Q: What does r²SCAN with HSE06 band edges give for a carbon-on-nitrogen substitution (CN) in SrSi<sub>6</sub>N<sub>8</sub> (Imm2, #44) (4d position, fractional coordinates 0, 0.32, 0.14)?
A: The ZPL energy for electron capture by the 0 charge state is 2.82 eV, the Franck–Condon shift for electron capture at charge 0 is 0.78 eV, the ⟨ħω⟩ (e⁻ capture, initial q = 0) is 81 meV, the lower bound to the Huang-Rhys S factor for electron capture at a centre in charge state 0 is 9.6, the classical nonradiative multiphonon (NMP) barrier for electron capture in charge state 0 is 1.34 eV and the peak photon energy emitted if electron capture by the 0 charge state is radiative is 2.04 eV.

Q: What does r²SCAN with spin–orbit coupling give for Ga2SeS2 (Imm2) (remark: The undoped crystal's own electrons and holes change the coefficient by 10 μV/K or more up to 10¹⁸ per cm³ at 900 K, and the second set's often at heavier doping and lower temperature too. Those values hang on the gap, and on giving electrons and holes the same relaxation time. r2SCAN usually makes a gap too narrow. HSE06 gives these bands a gap of 1.66 eV)?
A: The intrinsic electrical conductivity in the a direction divided by the relaxation time at 600 K is 0.00016 ×10¹⁸ per Ω m s, the intrinsic electrical conductivity in the a direction divided by the relaxation time at 900 K is 0.012 ×10¹⁸ per Ω m s, the intrinsic b-axis conductivity normalised by the relaxation time τ at 600 K is 5.4e-05 ×10¹⁸ per Ω m s, the intrinsic b-axis conductivity normalised by the relaxation time τ at 900 K is 0.0035 ×10¹⁸ per Ω m s, the ratio of c-axis electrical conductivity to relaxation time at 600 K without doping is 8.2e-05 ×10¹⁸ per Ω m s and the ratio of c-axis electrical conductivity to relaxation time at 900 K without doping is 0.0054 ×10¹⁸ per Ω m s.